Calculated properties

BSeF in R3m, rhombohedral (T = 600 K) was studied in r2SCAN+rVV10, where its third-order anharmonic force in classically sampled thermal configurations as a percent of the harmonic force equals 21.
MnMgP4O12 in C2/c, monoclinic (T = 600 K) was studied in r2SCAN+U, where its third-order anharmonic force in classically sampled thermal configurations as a percent of the harmonic force equals 18 and its 100 × κ_C/(κ_P + κ_C) equals 58.
molybdenite (MoS2) in P6_3/mmc, hexagonal (T = 600 K) was studied in r2SCAN+rVV10, where its third-order anharmonic force in classically sampled thermal configurations as a percent of the harmonic force equals 16, its percentage of the inverse lifetime of heat-carrying phonons due to four-phonon collisions equals 4 and its 100 × κ_C/(κ_P + κ_C) equals 0.00.
AgMgC2O6 in P-1, triclinic (T = 600 K) was studied in r2SCAN, where its third-order anharmonic force in classically sampled thermal configurations as a percent of the harmonic force equals 19, its percentage of the inverse lifetime of heat-carrying phonons due to four-phonon collisions equals 19 and its 100 × κ_C/(κ_P + κ_C) equals 14.
Within r2SCAN, BeLiN in P2_1/c, monoclinic (T = 300 K) is found to have a third-order anharmonic force in classically sampled thermal configurations as a percent of the harmonic force of 15, a percentage of the inverse lifetime of heat-carrying phonons due to four-phonon collisions of 6 and a 100 × κ_C/(κ_P + κ_C) of 3.
Within r2SCAN+rVV10, ScBi3S6 in R-3, rhombohedral (T = 300 K) is found to have a third-order anharmonic force in classically sampled thermal configurations as a percent of the harmonic force of 20, a percentage of the inverse lifetime of heat-carrying phonons due to four-phonon collisions of 11 and a 100 × κ_C/(κ_P + κ_C) of 25.
beta-Ta in P4_2/mnm, tetragonal (T = 300 K) was studied in r2SCAN, where its third-order anharmonic force in classically sampled thermal configurations as a percent of the harmonic force equals 9, its percentage of the inverse lifetime of heat-carrying phonons due to four-phonon collisions equals 3 and its 100 × κ_C/(κ_P + κ_C) equals 3.